DFT results

AgInAl4Te8 (space group C2) was studied in r2SCAN+rVV10, where its net magnetic moment equals 0.00 μB per formula unit.

Within vdW-DF-cx, ScVBr6 (space group P-31m) (remark: another spin order may be lower) is found to have a net magnetic moment of 2.0 μB per formula unit.

Within DFT (r2SCAN), rhombohedral Lu₂TeS₂ (space group R3̄m, No. 166) is found to have a net magnetic moment of 0.00 μB per formula unit.

Within DFT (r2SCAN), Nb3OsN (space group Im-3) is found to have a net magnetic moment of 0.00 μB per formula unit.